Computed values

TiLuO₃Cl (C2/m, #12) (for T = 600 K) was studied in r2SCAN, where its 50% quantile of the κL-weighted phonon frequency distribution for a 100 nm grain size equals 70 cm-1 and its 90% quantile of the κL-weighted phonon frequency distribution for a 100 nm grain size equals 452 cm-1.

AgLaSrSe₃ (Pnma, #62) (for T = 300 K) was studied in r²SCAN+rVV10, where its 50% quantile of the κL-weighted phonon frequency distribution for a 100 nm grain size equals 41 cm-1 and its 90% quantile of the κL-weighted phonon frequency distribution for a 100 nm grain size equals 110 cm-1.

Cd₅TeSe₄ (P3m1, #156) (for T = 300 K) was studied in r²SCAN+rVV10, where its 50% quantile of the κL-weighted phonon frequency distribution for a 100 nm grain size equals 37 cm-1 and its 90% quantile of the κL-weighted phonon frequency distribution for a 100 nm grain size equals 98 cm-1.

Within r2SCAN, Y2NCl3 (Pbcn) (at 300 K) is found to have a 50% quantile of the κL-weighted phonon frequency distribution for a 100 nm grain size of 86 cm-1 and a 90% quantile of the κL-weighted phonon frequency distribution for a 100 nm grain size of 485 cm-1.

Within r2SCAN, Cr₂GaBiS₆ (P2₁/m, #11) (for T = 600 K) is found to have a 50% quantile of the κL-weighted phonon frequency distribution for a 100 nm grain size of 89 cm-1 and a 90% quantile of the κL-weighted phonon frequency distribution for a 100 nm grain size of 171 cm-1.

Within r2SCAN, RbY3F10 (Fm-3m) (at 600 K) is found to have a 50% quantile of the κL-weighted phonon frequency distribution for a 100 nm grain size of 56 cm-1 and a 90% quantile of the κL-weighted phonon frequency distribution for a 100 nm grain size of 208 cm-1.

SnMnLi₂S₄ (Pc, #7) (for T = 300 K) was studied in r2SCAN, where its 50% quantile of the κL-weighted phonon frequency distribution for a 100 nm grain size equals 52 cm-1 and its 90% quantile of the κL-weighted phonon frequency distribution for a 100 nm grain size equals 116 cm-1.

Within r2SCAN, InAl2N3 (Cc) (at 600 K) is found to have a 50% quantile of the κL-weighted phonon frequency distribution for a 100 nm grain size of 108 cm-1 and a 90% quantile of the κL-weighted phonon frequency distribution for a 100 nm grain size of 365 cm-1.

CuYSrS₃ (P2₁/m, #11) (for T = 300 K) was studied in r2SCAN, where its 50% quantile of the κL-weighted phonon frequency distribution for a 100 nm grain size equals 56 cm-1 and its 90% quantile of the κL-weighted phonon frequency distribution for a 100 nm grain size equals 152 cm-1.

Al₂BiSbO₈ (Cmmm, #65) (for T = 600 K) was studied in r2SCAN, where its 50% quantile of the κL-weighted phonon frequency distribution for a 100 nm grain size equals 125 cm-1 and its 90% quantile of the κL-weighted phonon frequency distribution for a 100 nm grain size equals 335 cm-1.

Ni₂CaO₄ (P2/c, #13) (for T = 600 K) was studied in r²SCAN+U, where its 50% quantile of the κL-weighted phonon frequency distribution for a 100 nm grain size equals 84 cm-1 and its 90% quantile of the κL-weighted phonon frequency distribution for a 100 nm grain size equals 264 cm-1.

double perovskite NbCoSr₂O₆ (Fm3̄m, #225) (for T = 300 K) was studied in r²SCAN+U, where its 50% quantile of the κL-weighted phonon frequency distribution for a 100 nm grain size equals 149 cm-1 and its 90% quantile of the κL-weighted phonon frequency distribution for a 100 nm grain size equals 373 cm-1.

Within r2SCAN, SiSe₂O₆ (P2₁/c, #14) (for T = 300 K) is found to have a 50% quantile of the κL-weighted phonon frequency distribution for a 100 nm grain size of 90 cm-1 and a 90% quantile of the κL-weighted phonon frequency distribution for a 100 nm grain size of 287 cm-1.

Within r2SCAN, BaB₄S₇ (Pmn2₁, #31) (for T = 300 K) is found to have a 50% quantile of the κL-weighted phonon frequency distribution for a 100 nm grain size of 127 cm-1 and a 90% quantile of the κL-weighted phonon frequency distribution for a 100 nm grain size of 320 cm-1.

orthorhombic perovskite RhTbO₃ (for T = 600 K) was studied in r2SCAN, where its 50% quantile of the κL-weighted phonon frequency distribution for a 100 nm grain size equals 82 cm-1 and its 90% quantile of the κL-weighted phonon frequency distribution for a 100 nm grain size equals 410 cm-1.

Within r²SCAN+U, NiZnMg₁₄O₁₆ (P4/mmm, #123) (for T = 300 K) is found to have a 50% quantile of the κL-weighted phonon frequency distribution for a 100 nm grain size of 213 cm-1 and a 90% quantile of the κL-weighted phonon frequency distribution for a 100 nm grain size of 430 cm-1.